- RuNiCu (P4mm): DFT (PBEsol) lowest optical phonon at the zone centre (negative if imaginary) 87.65 cm⁻¹